Q: What does PBEsol+SOC give for MnAu2Ga intermetallic in Fm-3m (remark: another spin order may be lower)?
A: The total spin moment is 3.96 μB per formula unit.

Task: estimate the r²SCAN+U result for barium lead manganese oxide (Ba7PbMn6O20) in Cm (remark: the magnetic order is undecided).
Answer: net moment 0.00 μB/formula unit

Task: estimate the PBEsol+SOC result for Sc2MnAgC in P4/mmm (remark: not the ground state).
Answer: magnetic moment per formula unit 1.39 μB

Q: What does r²SCAN+rVV10 give for cerium magnesium fluoride (CeMgF6) in Fm-3m?
A: The total spin moment per formula unit is 0.00 μB.

Task: estimate the PBEsol result for calcium iron manganese germanide (CaFeMnGe2) in I-4m2 (remark: other calculations of this phase find no net moment).
Answer: total spin moment 3.48 μB per formula unit

Task: estimate the r²SCAN result for lead rhodium tantalum oxide (Pb2RhTaO6) in Fm-3m.
Answer: total spin moment per formula unit 0.00 μB

Q: What does r²SCAN+U give for CoIrAsO6 in P-31c?
A: The magnetic moment is 1.00 μB/formula unit.

Task: estimate the r²SCAN result for ScInF6 in R-3.
Answer: total spin moment per formula unit 0.00 μB